At the r²SCAN+rVV10 level, monoclinic SnMoS4 (P2/m) shows a mean bond length between the Mo site and its 6 nearest neighbours of 2.429 Å.